DFT results

Calculations on CaYPd5As2 (space group P4/mmm) with r2SCAN yield a plasma frequency ωp of 3.32 eV, an rms Fermi velocity ⟨v_F²⟩^(1/2) of 6.03 ×10⁵ m/s, a product of resistivity and mean free path of 28.1 ×10⁻¹⁶ Ω m², a ħω_p,min of 2.65 eV, a max. plasma freq. of 3.60 eV and a best-axis ρλ of 24.6 ×10⁻¹⁶ Ω m². With r2SCAN, we obtain for Pt2PdIn (space group I-4m2) a plasma frequency ωp of 5.09 eV, an rms Fermi velocity ⟨v_F²⟩^(1/2) of 5.58 ×10⁵ m/s, a product of resistivity and mean free path of 11.8 ×10⁻¹⁶ Ω m², a ħω_p,min of 4.50 eV, a max. plasma freq. of 6.08 eV and a best-axis ρλ of 8.15 ×10⁻¹⁶ Ω m². With r2SCAN, we obtain for orthorhombic Ir₂RhTi₃ (space group Cmmm, No. 65) a plasma frequency ωp of 5.16 eV, an rms Fermi velocity ⟨v_F²⟩^(1/2) of 3.89 ×10⁵ m/s, a product of resistivity and mean free path of 8.15 ×10⁻¹⁶ Ω m², a ħω_p,min of 4.60 eV, a max. plasma freq. of 6.03 eV and a best-axis ρλ of 6.07 ×10⁻¹⁶ Ω m². With r2SCAN, we obtain for orthorhombic CrAg₃O₆ (space group Cmc2₁, No. 36) a plasma frequency ωp of 0.83 eV, an rms Fermi velocity ⟨v_F²⟩^(1/2) of 1.39 ×10⁵ m/s, a product of resistivity and mean free path of 110 ×10⁻¹⁶ Ω m², a ħω_p,min of 0.59 eV, a max. plasma freq. of 1.02 eV and a best-axis ρλ of 74.9 ×10⁻¹⁶ Ω m². Calculations on orthorhombic AlLuB₄ (space group Cmmm, No. 65) with r2SCAN yield a plasma frequency ωp of 4.30 eV, an rms Fermi velocity ⟨v_F²⟩^(1/2) of 8.02 ×10⁵ m/s, a product of resistivity and mean free path of 22.6 ×10⁻¹⁶ Ω m², a ħω_p,min of 3.09 eV, a max. plasma freq. of 5.82 eV and a best-axis ρλ of 13.0 ×10⁻¹⁶ Ω m². Calculations on tetragonal Au₄Sc₃ (space group I4/mmm, No. 139) with r2SCAN yield a plasma frequency ωp of 3.66 eV, an rms Fermi velocity ⟨v_F²⟩^(1/2) of 4.91 ×10⁵ m/s, a product of resistivity and mean free path of 19.2 ×10⁻¹⁶ Ω m², a ħω_p,min of 2.84 eV, a max. plasma freq. of 4.00 eV and a best-axis ρλ of 16.0 ×10⁻¹⁶ Ω m². With r2SCAN, we obtain for tetragonal Zn₄AuPt₃Ca₂ (space group P4̄m2, No. 115) a plasma frequency ωp of 4.76 eV, an rms Fermi velocity ⟨v_F²⟩^(1/2) of 7.09 ×10⁵ m/s, a product of resistivity and mean free path of 16.3 ×10⁻¹⁶ Ω m², a ħω_p,min of 4.70 eV, a max. plasma freq. of 4.79 eV and a best-axis ρλ of 15.9 ×10⁻¹⁶ Ω m². With r2SCAN, we obtain for ZrZnSi (space group P-6m2) a plasma frequency ωp of 2.37 eV, an rms Fermi velocity ⟨v_F²⟩^(1/2) of 5.28 ×10⁵ m/s, a product of resistivity and mean free path of 47.9 ×10⁻¹⁶ Ω m², a ħω_p,min of 2.24 eV, a max. plasma freq. of 2.60 eV and a best-axis ρλ of 41.1 ×10⁻¹⁶ Ω m². With r2SCAN, we obtain for hexagonal SnCuY (space group P6₃mc, No. 186) a plasma frequency ωp of 1.92 eV, an rms Fermi velocity ⟨v_F²⟩^(1/2) of 5.09 ×10⁵ m/s, a product of resistivity and mean free path of 76.2 ×10⁻¹⁶ Ω m², a ħω_p,min of 1.26 eV, a max. plasma freq. of 2.18 eV and a best-axis ρλ of 61.7 ×10⁻¹⁶ Ω m². Calculations on LaPd6Au (space group P4/mmm) with r2SCAN yield a plasma frequency ωp of 4.20 eV, an rms Fermi velocity ⟨v_F²⟩^(1/2) of 4.33 ×10⁵ m/s, a product of resistivity and mean free path of 14.7 ×10⁻¹⁶ Ω m², a ħω_p,min of 3.01 eV, a max. plasma freq. of 4.68 eV and a best-axis ρλ of 12.1 ×10⁻¹⁶ Ω m². Calculations on Mg6Au5Zn (space group Immm) with r2SCAN yield a plasma frequency ωp of 7.85 eV, an rms Fermi velocity ⟨v_F²⟩^(1/2) of 12.4 ×10⁵ m/s, a product of resistivity and mean free path of 10.2 ×10⁻¹⁶ Ω m², a ħω_p,min of 7.52 eV, a max. plasma freq. of 8.04 eV and a best-axis ρλ of 9.55 ×10⁻¹⁶ Ω m². With r2SCAN, we obtain for orthorhombic Ag₃PdY₂ (space group Pmm2, No. 25) a plasma frequency ωp of 4.69 eV, an rms Fermi velocity ⟨v_F²⟩^(1/2) of 5.29 ×10⁵ m/s, a product of resistivity and mean free path of 13.0 ×10⁻¹⁶ Ω m², a ħω_p,min of 3.40 eV, a max. plasma freq. of 5.45 eV and a best-axis ρλ of 10.2 ×10⁻¹⁶ Ω m². With r2SCAN, we obtain for tetragonal Co₂ErGe₂ (space group I4/mmm, No. 139) a plasma frequency ωp of 3.57 eV, an rms Fermi velocity ⟨v_F²⟩^(1/2) of 4.00 ×10⁵ m/s, a product of resistivity and mean free path of 16.2 ×10⁻¹⁶ Ω m², a ħω_p,min of 3.19 eV, a max. plasma freq. of 4.22 eV and a best-axis ρλ of 12.3 ×10⁻¹⁶ Ω m². With r2SCAN, we obtain for LaMg4Rh2 (space group P42/mnm) a plasma frequency ωp of 3.78 eV, an rms Fermi velocity ⟨v_F²⟩^(1/2) of 5.66 ×10⁵ m/s, a product of resistivity and mean free path of 20.6 ×10⁻¹⁶ Ω m², a ħω_p,min of 3.59 eV, a max. plasma freq. of 3.87 eV and a best-axis ρλ of 19.6 ×10⁻¹⁶ Ω m². With r2SCAN, we obtain for tetragonal CuMnHf₂ (space group P4/mmm, No. 123) a plasma frequency ωp of 4.37 eV, an rms Fermi velocity ⟨v_F²⟩^(1/2) of 4.23 ×10⁵ m/s, a product of resistivity and mean free path of 11.8 ×10⁻¹⁶ Ω m², a ħω_p,min of 3.13 eV, a max. plasma freq. of 4.87 eV and a best-axis ρλ of 9.55 ×10⁻¹⁶ Ω m². With r2SCAN, we obtain for tetragonal Ga₂PtIrCa (space group P4/nmm, No. 129) a plasma frequency ωp of 4.23 eV, an rms Fermi velocity ⟨v_F²⟩^(1/2) of 6.05 ×10⁵ m/s, a product of resistivity and mean free path of 17.4 ×10⁻¹⁶ Ω m², a ħω_p,min of 3.86 eV, a max. plasma freq. of 4.40 eV and a best-axis ρλ of 15.8 ×10⁻¹⁶ Ω m². Calculations on LaCr2C2 (space group Fddd) with r2SCAN yield a plasma frequency ωp of 2.02 eV, an rms Fermi velocity ⟨v_F²⟩^(1/2) of 2.25 ×10⁵ m/s, a product of resistivity and mean free path of 28.9 ×10⁻¹⁶ Ω m², a ħω_p,min of 1.77 eV, a max. plasma freq. of 2.34 eV and a best-axis ρλ of 20.3 ×10⁻¹⁶ Ω m². With r2SCAN, we obtain for cubic Rh₄CaAs₁₂ (space group Im3̄, No. 204) a plasma frequency ωp of 2.00 eV, an rms Fermi velocity ⟨v_F²⟩^(1/2) of 2.58 ×10⁵ m/s and a product of resistivity and mean free path of 34.2 ×10⁻¹⁶ Ω m². With r2SCAN, we obtain for tetragonal InCu₅Ge (space group P4/mmm, No. 123) a plasma frequency ωp of 7.70 eV, an rms Fermi velocity ⟨v_F²⟩^(1/2) of 10.2 ×10⁵ m/s, a product of resistivity and mean free path of 8.71 ×10⁻¹⁶ Ω m², a ħω_p,min of 7.05 eV, a max. plasma freq. of 8.00 eV and a best-axis ρλ of 8.06 ×10⁻¹⁶ Ω m². With r2SCAN, we obtain for tetragonal Al₅Ga₈Ag (space group I4̄, No. 82) a plasma frequency ωp of 4.89 eV, an rms Fermi velocity ⟨v_F²⟩^(1/2) of 6.70 ×10⁵ m/s, a product of resistivity and mean free path of 14.8 ×10⁻¹⁶ Ω m², a ħω_p,min of 4.82 eV, a max. plasma freq. of 5.04 eV and a best-axis ρλ of 13.6 ×10⁻¹⁶ Ω m². Calculations on Rh3AuB (space group R-3m) with r2SCAN yield a plasma frequency ωp of 4.99 eV, an rms Fermi velocity ⟨v_F²⟩^(1/2) of 4.19 ×10⁵ m/s, a product of resistivity and mean free path of 9.13 ×10⁻¹⁶ Ω m², a ħω_p,min of 3.08 eV, a max. plasma freq. of 5.71 eV and a best-axis ρλ of 7.18 ×10⁻¹⁶ Ω m². Calculations on hexagonal Nb₄GeC₂As (space group P6̄m2, No. 187) with r2SCAN yield a plasma frequency ωp of 4.30 eV, an rms Fermi velocity ⟨v_F²⟩^(1/2) of 5.44 ×10⁵ m/s, a product of resistivity and mean free path of 15.6 ×10⁻¹⁶ Ω m², a ħω_p,min of 4.07 eV, a max. plasma freq. of 4.73 eV and a best-axis ρλ of 12.5 ×10⁻¹⁶ Ω m². Calculations on orthorhombic ZrAgBa₂S₅ (space group Cmc2₁, No. 36) with r²SCAN+rVV10 yield a plasma frequency ωp of 1.42 eV, an rms Fermi velocity ⟨v_F²⟩^(1/2) of 2.50 ×10⁵ m/s, a product of resistivity and mean free path of 63.3 ×10⁻¹⁶ Ω m², a ħω_p,min of 0.32 eV, a max. plasma freq. of 2.08 eV and a best-axis ρλ of 31.1 ×10⁻¹⁶ Ω m². With r2SCAN, we obtain for monoclinic In₂Cu₄La₃ (space group C2/m, No. 12) a plasma frequency ωp of 2.99 eV, an rms Fermi velocity ⟨v_F²⟩^(1/2) of 3.45 ×10⁵ m/s, a product of resistivity and mean free path of 20.8 ×10⁻¹⁶ Ω m², a ħω_p,min of 2.41 eV, a max. plasma freq. of 3.66 eV and a best-axis ρλ of 14.9 ×10⁻¹⁶ Ω m². With r2SCAN, we obtain for monoclinic Zr₂S₃ (space group P2₁/m, No. 11) a plasma frequency ωp of 0.80 eV, an rms Fermi velocity ⟨v_F²⟩^(1/2) of 1.73 ×10⁵ m/s, a product of resistivity and mean free path of 139 ×10⁻¹⁶ Ω m², a ħω_p,min of 0.66 eV, a max. plasma freq. of 0.92 eV and a best-axis ρλ of 109 ×10⁻¹⁶ Ω m². With r2SCAN, we obtain for orthorhombic Sn₁₃Ba₃ (space group Amm2, No. 38) a plasma frequency ωp of 4.17 eV, an rms Fermi velocity ⟨v_F²⟩^(1/2) of 6.77 ×10⁵ m/s, a product of resistivity and mean free path of 22.0 ×10⁻¹⁶ Ω m², a ħω_p,min of 2.00 eV, a max. plasma freq. of 6.36 eV and a best-axis ρλ of 10.8 ×10⁻¹⁶ Ω m². With r2SCAN, we obtain for cubic AuNi₄Lu (space group F4̄3m, No. 216) a plasma frequency ωp of 3.20 eV, an rms Fermi velocity ⟨v_F²⟩^(1/2) of 2.35 ×10⁵ m/s, a product of resistivity and mean free path of 14.3 ×10⁻¹⁶ Ω m² and a current spin polarization of -4 %. With r2SCAN, we obtain for orthorhombic Cu₂Sc₂Y (space group Cmcm, No. 63) a plasma frequency ωp of 3.60 eV, an rms Fermi velocity ⟨v_F²⟩^(1/2) of 3.35 ×10⁵ m/s, a product of resistivity and mean free path of 13.6 ×10⁻¹⁶ Ω m², a ħω_p,min of 2.62 eV, a max. plasma freq. of 4.05 eV and a best-axis ρλ of 10.6 ×10⁻¹⁶ Ω m². Calculations on tetragonal PdNi₂Y₅ (space group I4/mcm, No. 140) with r2SCAN yield a plasma frequency ωp of 2.06 eV, an rms Fermi velocity ⟨v_F²⟩^(1/2) of 2.08 ×10⁵ m/s, a product of resistivity and mean free path of 26.1 ×10⁻¹⁶ Ω m², a ħω_p,min of 2.05 eV, a max. plasma freq. of 2.08 eV and a best-axis ρλ of 26.1 ×10⁻¹⁶ Ω m². Calculations on hexagonal SnNi₂Te (space group P6̄m2, No. 187) with r2SCAN yield a plasma frequency ωp of 4.72 eV, an rms Fermi velocity ⟨v_F²⟩^(1/2) of 5.94 ×10⁵ m/s, a product of resistivity and mean free path of 14.4 ×10⁻¹⁶ Ω m², a ħω_p,min of 4.01 eV, a max. plasma freq. of 5.04 eV and a best-axis ρλ of 12.8 ×10⁻¹⁶ Ω m². With r2SCAN, we obtain for orthorhombic SnGaAu₂ (space group Pmmn, No. 59) a plasma frequency ωp of 6.54 eV, an rms Fermi velocity ⟨v_F²⟩^(1/2) of 10.7 ×10⁵ m/s, a product of resistivity and mean free path of 13.0 ×10⁻¹⁶ Ω m², a ħω_p,min of 5.98 eV, a max. plasma freq. of 6.90 eV and a best-axis ρλ of 11.6 ×10⁻¹⁶ Ω m². With r2SCAN, we obtain for cubic Ir₇Y₄Si₆ (space group Im3̄m, No. 229) a plasma frequency ωp of 2.61 eV, an rms Fermi velocity ⟨v_F²⟩^(1/2) of 3.40 ×10⁵ m/s and a product of resistivity and mean free path of 26.0 ×10⁻¹⁶ Ω m².